Calculated properties

With r2SCAN + SOC, we obtain for holes in Ca5Ge3 (I4/mcm) (remark: The undoped crystal's own electrons and holes change the coefficient by 10 μV/K or more up to 10²¹ per cm³ at 300 K, up to 10²¹ at 600 K and up to 10²¹ at 900 K, and the second set's often at heavier doping and lower temperature too. Those values, of which some even have their sign reversed, hang on the overlap, and on giving electrons and holes the same relaxation time. r2SCAN can close a real gap. HSE06 gives these bands no gap) a Seebeck coefficient at 300 K (doping 1e+18 per cm³) of -7 μV/K, a Seebeck coefficient at 300 K (doping 1e+19 per cm³) of -6 μV/K, a Seebeck coefficient at 300 K (doping 1e+20 per cm³) of 5 μV/K and a Seebeck coefficient at 300 K (doping 1e+21 per cm³) of 42 μV/K.
Calculations on electrons in Lu3NbO7 (P-1) with HSE06 + SOC yield a highest power factor over relaxation time (300 K) of 9.4 ×10¹⁰ W/(m K² s), a highest power factor over relaxation time (600 K) of 19 ×10¹⁰ W/(m K² s) and a highest power factor over relaxation time (900 K) of 28 ×10¹⁰ W/(m K² s).
With r2SCAN+U+rVV10, we obtain for Co(N₂H₅)₂(SO₄)₂ (P-1, No. 2) a Neel temperature of 1.9 K, a mean field temperature of 7.1 K, a Curie Weiss temperature of -7.3 K, a magnon bandwidth of 1.2 meV, a fastest magnon speed of 0.97 km/s and a slowest magnon speed of 0.06 km/s. Measurements on it find a Néel temperature of 1.6 K.
With DFT (r2SCAN), we obtain for Y₂Pd₆Ge (P-3m1, No. 164) a field gradient Vzz (Y) of 0.07 ×10²¹ V/m², a field gradient's asymmetry (Y) of 0.00, a field gradient Vzz (Pd) of -9.05 ×10²¹ V/m², a field gradient's asymmetry (Pd) of 0.34, a quadrupole coupling size (Pd) of 144 MHz and a highest NQR line (Pd) of 42.4 MHz.
Calculations on Cs₂NaBiBr₆ (P2₁/c, No. 14) with r2SCAN+rVV10 yield a calculated least direct gap of 3.73 eV and a calculated band gap with spin-orbit coupling of 2.72 eV.
With r2SCAN+rVV10, we obtain for Cs₂LiYAt₆ (Fm-3m, No. 225) an energy of formation of -1.42 eV per atom.
With r2SCAN+U+rVV10, we obtain for C₁₀H₃₂CoN₆O₁₆S₂ (P-1, No. 2) an electron mass (at 20° from the normal to the ac plane) of 3.1 m_e and an electron mass (at 19° from a) of 21 m_e.
With hybrid DFT (HSE06), we obtain for TlVHCl₆ (P1, No. 1) a calculated band gap of 2.34 eV.
Calculations on Zr₃GeO₈(001) on top of barium telluride (100) with r2SCAN+rVV10 yield a work of separation of 0.721 J/m², a shortest distance across of 2.82 Å and an interface dipole of 0.770 eV.
With DFT-PBEsol, we obtain for CsYHgBr6 (P312) a lowest optical phonon at the zone centre (negative if imaginary) of 23.68 cm⁻¹, a mean electronic relative permittivity of 3.346, a long-wavelength refractive index (mean over directions) of 1.829 and a birefringence (extraordinary less ordinary index) of -0.197.
Calculations on MnIr₅ (P2/m, No. 10) with DFT (r2SCAN) yield a calculated band gap with spin-orbit coupling of 0.00 eV.
Calculations on Sr8Rh3TiO16 (I-42m) with DFT (r2SCAN) yield a states at the Fermi level per eV per atom of its element (Sr 4d) of 0.041, a states at the Fermi level per eV per atom of its element (Rh 4d) of 1.67, a states at the Fermi level per eV per atom of its element (Ti 3d) of 0.040 and a states at the Fermi level per eV per atom of its element (O 2p) of 0.21.
With r2SCAN + SOC, we obtain for Na₂CrHf₂S₆ (C2/m, No. 12) an orbital moments (spins along b, Hf) of -0.001 μB.
With r2SCAN+rVV10, we obtain for the (0001) surface of Ag₂Bi₂Al₂S₃Cl₈ (P-62c, No. 190) (Cl termination above Al) a surface energy of 0.14 J/m².
With DFT (r2SCAN), we obtain for Ru₂Ni (I4/mmm, No. 139) (remark: doubtful) an electron-phonon coupling constant λ of 0.641.
With r2SCAN+rVV10 with HSE06 band edges, we obtain for Cl on O's site in PtO2 (P63mc) (site 2b at 1/3 2/3 0.39) (remark: further charges may be stable) a transition level above valence band (+1/0) of 2.01 eV and a transition level below conduction band (+1/0) of 1.03 eV.
Calculations on CrNb₂O₆ (P4₂/mnm, No. 136) with r2SCAN+U (remark: may be too low, without LO-TO splitting) yield a highest phonon frequency of 782 cm-1.
With DFT (r2SCAN), we obtain for PdHf₈As₄Te₈ (R-3m, No. 166) a calculated band gap of 0.00 eV.
With DFT-PBEsol, we obtain for PbSi₅C₆ (P-4m2, No. 115) a calculated smallest direct gap of 0.798 eV.
With PET-OMat-S (machine-learned potential), we obtain for CdCu₆In (P-6m2, No. 187) an energy of formation of 0.03 eV per atom.
With PBEsol+DMFT at 600 K, paramagnetic, with an assumed rate for phonons, we obtain for Ca4Cu3Mn2O4S4 (Ibam) a resistivity at 600 K by DMFT of 1948 μΩ cm and a Seebeck coefficient at 600 K by DMFT of -1.8 μV/K.
With DFT (r2SCAN), we obtain for SrBe2Si2O7 (Pmn21) an energy of formation of -3.13 eV per atom.
Calculations on Mo3Ge on Si(001) with r2SCAN with HSE06 band edges yield an electron barrier of 0.678 eV and a hole barrier of 0.441 eV.
With DFT (r2SCAN), we obtain for ordered Ta₀.₅Nb₀.₅Zn₂ (F-43m, No. 216) a unscreened plasma energy of free electrons of 3.97 eV, a lowest plasmon of 15.99 eV, a sunlight absorbed by an opaque piece of 43 %, a daylight through a 10 nm film of 25 % and a mean interband ε2 from 800 to 2500 nm of 38.